According to DFT (r2SCAN), Ba$_2$Pd$_2$Ga in Fdd2 has a heat of formation of -0.64 eV/atom.
At the DFT (r2SCAN) level, SrMg$_4$Pd in Pmma shows an average Sr Bader charge of 1.23 e, an average Mg Bader charge of 0.72 e and an average Pd Bader charge of -4.13 e.
At the r2SCAN+rVV10 with HSE06 band edges level, Al$_{\mathrm{Sn}}$ in BaSnS$_3$ in Pnma (in the growth regime where the defect forms most readily) shows a formation energy (E$_F$ = E$_g$/2) of 1.02 eV.
At the r2SCAN+rVV10 level, C$_{11}$H$_{11}$FN$_2$O in P2$_1$ shows an energy above the convex hull of 243 meV/atom, an E$_{coh}$ per atom of 4.95 eV/atom and a mass density of 1.49 g/cm³.
According to PBEsol with spin–orbit coupling, InBi in P4/nmm has a phonon energy at which the cumulative resistivity at 77 K reaches 50% of its total of 5.1 meV.
At the DFT (r2SCAN) level, RuIr$_{11}$ in P$\bar{3}$m1 shows a shear modulus μ of 243 GPa and a modulus of elasticity of 601 GPa.
According to r2SCAN with HSE06 band edges, Mn$_{\mathrm{Mg}}$ in double perovskite La$_2$MgTiO$_6$ (remark: further charges may be stable) has an emission linewidth at 300 K for hole capture by the +1 charge state of 0.72 eV.
According to r2SCAN+rVV10, C$_6$H$_6$AgClN$_4$O$_4$ in P$\bar{1}$ has an energy above the convex hull of 611 meV/atom, an E$_{coh}$ per atom of 4.36 eV/atom and a mass density of 2.40 g/cm³.
According to DFT (r2SCAN), the (100) surface of PuTcB4 in Pbam (ending in B (out of PuTcB2) over B, PuTcB (out of PuTcB2) and B) has a tensile surface stress τ averaged over in-plane directions of 1.5 N/m.
According to DFT (r2SCAN), MnRhZn in Cm has an elastic modulus c$_{11}$ of 236 GPa, an elastic modulus c$_{12}$ of 138 GPa, an elastic modulus c$_{13}$ of 84.1 GPa, an elastic modulus c$_{22}$ of 192 GPa, an elastic modulus c$_{23}$ of 128 GPa and an elastic modulus c$_{33}$ of 215 GPa.
At the r2SCAN+rVV10 level, CdBiSb in P1 shows a total magnetic moment per atom of 0.00 μ_B/atom.
At the r2SCAN with spin–orbit coupling level, CuInHfS$_4$ in Imma (remark: The undoped crystal's own electrons and holes change the coefficient by 10 μV/K or more up to 10¹⁸ per cm³ at 600 K and up to 10¹⁹ at 900 K, and the second set's often at heavier doping and lower temperature too. Those values, of which some even have their sign reversed, hang on the gap, and on giving electrons and holes the same relaxation time. r2SCAN usually makes a gap too narrow. HSE06 gives these bands a gap of 1.29 eV) shows an undoped conductivity σ along lattice vector c divided by scattering time τ at 300 K of 2.8e-05 ×10¹⁸ per Ω m s, an undoped conductivity σ along lattice vector c divided by scattering time τ at 600 K of 0.018 ×10¹⁸ per Ω m s and an undoped conductivity σ along lattice vector c divided by scattering time τ at 900 K of 0.20 ×10¹⁸ per Ω m s.
According to r2SCAN+rVV10, SrAgTe$_2$ in I4/mmm has a principal EFG component V$_{zz}$ at the Ag site of -0.33 ×10²¹ V/m², a quadrupole asymmetry parameter for silver of 0.01, a principal EFG component V$_{zz}$ at the Sr site of 0.41 ×10²¹ V/m², a quadrupole asymmetry parameter for strontium of 0.04, a modulus of the strontium nuclear quadrupole coupling e²Qq/h of 3.05 MHz and a highest zero-field quadrupole resonance frequency of the Sr nuclei of 0.508 MHz.
According to DFT (r2SCAN), tetragonal EuVO$_4$ in I4$_1$/amd has a m$_e$* of 19.00 mₑ.
At the DFT (r2SCAN) level, the (100) surface of CsCl-type IrAl (terminated by half a layer of Al over Ir) shows a vertical relaxation of surface aluminum (negative towards the centre of the slab) of -0.22 angstrom.
According to r2SCAN+rVV10, CsAgDyCl$_5$ in C2/c has an effective mass m$_n$* for electrons 8° away from [101] of 0.44 mₑ, an electron effective mass along b of 0.60 mₑ and an effective mass m$_n$* for electrons 17° away from [10$\bar{1}$] of 0.94 mₑ.
At the r2SCAN+rVV10 level, Ba$_8$PN$_3$Br$_4$ in R$\bar{3}$m shows a distance between the nearest barium and nitrogen atoms of 2.82 angstrom, a distance between the nearest barium and phosphorus atoms of 3.04 angstrom and a distance between the nearest barium and bromine atoms of 3.33 angstrom.
According to DFT (r2SCAN), Cs$_2$NiBrCl$_5$ in I4mm (biaxial ε$_∥$ = -1.2%, (001) plane) (remark: doubtful) has a m$_e$* of 1.10 mₑ.
At the r2SCAN+U shifted to the HSE06 gap level, LiIn$_2$CrF$_6$ in Fm$\bar{3}$m shows a direct absorption onset at α = 10 μm⁻¹ of 4.57 eV, a direct contribution to the absorption coefficient at 589 nm of 0.00 per μm and an ideal solar conversion efficiency of a 0.5 micron thick PV cell without phonon-assisted absorption of 1.0 %.
According to HSE06 with spin–orbit coupling, Rb$_3$Au$_7$ in Cmmm has an undoped Seebeck coefficient at 300 K of -2 μV/K, an undoped Seebeck coefficient at 600 K of -2 μV/K and an undoped Seebeck coefficient at 900 K of -2 μV/K.
At the DFT (r2SCAN) level, Ba$_3$SrPt$_8$ in R3m shows an unscreened free-carrier plasma energy ħω_p of 3.50 eV, a lowest plasmon frequency of 11.72 eV, a solar energy absorption of an opaque layer of 46 %, a visible transmittance T$_{vis}$ at a film thickness of 10 nm of 20 %, a hyperbolic window width of 0.00 eV and a mean imaginary part of the interband dielectric function from 800 to 2500 nm of 22.
At the DFT (r2SCAN) level, the (010) surface of Sr$_2$GeF$_8$ in C2/m (terminated by 2 F over Sr$_2$GeF$_4$, from the bulk band edges) shows a surface electron affinity χ of 2.09 eV.
According to DFT (r2SCAN), 33R-SiC (biaxial ε$_∥$ = -1%, (11$\bar{2}$0) plane) has a lowest optical phonon frequency at Γ (imaginary shown as negative) of 85.89 cm-1.
At the DFT (r2SCAN) level, BeSi$_4$C$_4$ in R3m shows a calculated direct band gap of 2.98 eV.
At the r2SCAN and HSE06 level, CsVP$_2$S$_7$ in C2 (remark: signs depend on the cell's orientation) shows an e$_{14}$ component of the piezoelectric stress tensor of -0.04 C m⁻², an e$_{16}$ component of the piezoelectric stress tensor of 0.41 C m⁻², an e$_{21}$ component of the piezoelectric stress tensor of 0.00 C m⁻², an e$_{22}$ component of the piezoelectric stress tensor of 0.06 C m⁻², an e$_{23}$ component of the piezoelectric stress tensor of 0.04 C m⁻² and an e$_{25}$ component of the piezoelectric stress tensor of -0.13 C m⁻².
At the DFT (r2SCAN) level, Sc$_6$Pt$_5$Sn in P2/m shows a wavelength of the reflectance dip of 440 nm and a reflectance at the dip of 28 %.
At the r2SCAN+rVV10 level, BaYbPBr in R3m shows an unscreened free-carrier plasma energy ħω_p of 1.12 eV, a lowest plasmon frequency of 11.99 eV, a solar energy absorption of an opaque layer of 79 %, a visible transmittance T$_{vis}$ at a film thickness of 10 nm of 70 %, a hyperbolic window width of 0.00 eV and a mean imaginary part of the interband dielectric function from 800 to 2500 nm of 3.8.
According to r2SCAN+U, Ba$_2$Mn(OH)$_6$ in P2$_1$/c has a distance between the nearest oxygen and hydrogen atoms of 0.97 angstrom, a distance between the nearest manganese and oxygen atoms of 2.13 angstrom and a distance between the nearest barium and oxygen atoms of 2.69 angstrom.
According to DFT (r2SCAN), Ti$_2$GaC MAX phase has a volume-normalized absorption cross section of a small nanosphere in water (400–700 nm) of 13 μm²/μm³ and a volume-normalized absorption cross section of a small nanosphere in water (700–1350 nm) of 5.3 μm²/μm³.
At the r2SCAN+rVV10 level, Ba$_4$SeS$_3$ in P2/m (at a temperature of 300 K) shows a heat-carrier mean free path (median) of 34 nm, a median group speed of heat-conducting phonon modes of 2.1 km/s and a median lifetime of the phonons responsible for heat conduction of 15 ps.
According to DFT (r2SCAN), Sc$_4$Zn$_3$In in R$\bar{3}$m has an average Sc Bader charge of 1.42 e, an average Zn Bader charge of -1.38 e and an average In Bader charge of -1.54 e.
According to MPB, on r2SCAN with the gap of HSE06, Ba$_3$Sc$_4$O$_9$ in R$\bar{3}$ has a shortest anomalous-dispersion wavelength λ$_{min}$ of a waveguide of 603 nm.